Computed values

compound  space group  case  functional  remark  result
LiBeP  P4/nmm  (101) surface, ending in Li over Be  r2SCAN  -  tensile surface stress averaged over directions 0.6 N/m
La4YN5  I4  -  r2SCAN  -  electron Frohlich coupling 1.05; electron polaron binding 54 meV; electron polaron mass 0.35 m_e; mean longitudinal polar phonon 52 meV
Y2Zn7Ga  P-4m2  -  r2SCAN  -  energy of formation -0.40 eV per atom
Sc2Ti2CBi2  I4/mmm  -  r2SCAN  -  states at Fermi level with spin-orbit coupling 0.57 per eV per atom
CaV2O4  P2_1/m  -  r2SCAN+U  -  spontaneous polarisation 0.0 μC/cm²
Ca2AsI  R-3m  -  r2SCAN+rVV10 shifted to the HSE06 gap  -  computed onset above band gap 0.39 eV; onset of direct absorption at 10 per μm 2.89 eV; direct absorption at 589 nm 0.00 per μm; efficiency of an ideal solar cell 0.5 μm thick by direct absorption 9.2 %
(NF3)(CF4)  Cm  -  the Bethe-Salpeter equation for an X-ray absorption spectrum (on r2SCAN's bands)  -  cross-section at the first peak of the N K edge by the Bethe-Salpeter equation 24.14 Mb
VW2B4  Immm  -  r2SCAN  -  bulk modulus 327 GPa
trinickel phosphide  P4_2/n  -  r2SCAN  -  plasma frequency 2.44 eV; rms Fermi velocity 2.04 ×10⁵ m/s; resistivity times mean free path 18.0 ×10⁻¹⁶ Ω m²; lowest plasma frequency 1.96 eV; highest plasma frequency 3.18 eV; resistivity times mean free path along best axis 10.6 ×10⁻¹⁶ Ω m²
CdSr on amorphous ZrO2  -  -  r2SCAN  a learned potential made the glass  work function of the parted electrode 2.647 eV; unrelaxed work of separation 2.652 J/m²
NaSnN  P6_3mc  -  r2SCAN+rVV10  -  hydrostatic piezoelectric coefficient 3.8 pC/N; least principal strain coefficient in a field along the polar axis 0.4 pC/N; largest piezoelectric shear coefficient 101.1 pC/N; largest coupling of a shear thickness vibration 32.0 %
SrHgCl6  P-1  -  r2SCAN+rVV10  -  mean Bader basin volume (Sr) 18.5 Å³; mean Bader basin volume (Hg) 22.6 Å³; mean Bader basin volume (Cl) 30.7 Å³